First-principles data

According to r²SCAN+rVV10, the Pd(001)–MoO<sub>3</sub>(100) interface (remark: this method failed a lab check: a work of adhesion's change between two substrates) has a reversible work per unit area to separate the interface into two free surfaces of 0.88 J m⁻², a metal–substrate work of adhesion W<sub>a</sub> (not exceeding 2σ_metal) of 0.88 J m⁻² and a θ<sub>c</sub> of 125 degrees.
According to DFT (LDA), rhombohedral LaCuGa<sub>2</sub> (R-3m) (lattice parameters set to LaAuGa<sub>2</sub> values) has a DOS within ~0.2 eV of E<sub>F</sub> of 0.501 states/eV per atom and a Fermi-surface average of v<sub>F</sub> of 5.030 10⁵ m/s.
According to r²SCAN with HSE06 band edges, F at the O position (F<sub>O</sub>) in rhombohedral In<sub>6</sub>TeO<sub>12</sub> (R-3) (at (0.02, 0.22, 0.4), Wyckoff 18f, defect E<sub>form</sub> minimized over allowed chemical potentials) (remark: further charges may be stable) has a formation energy (charge +1, Fermi level at VBM) of -2.36 eV and a formation energy (charge 0, Fermi level at VBM) of 0.50 eV.
According to DFT (r2SCAN), Th2Ti2Cu2O (I4/mmm) has a formation energy per atom of -0.89 eV atom⁻¹.